Calculated properties

Task: estimate the r2SCAN+U result for WSi$_{2}$O$_{6}$ [C2/c].
Answer: other spins edge below the valence band top 2.34 eV and other spins edge above the conduction band bottom 0.97 eV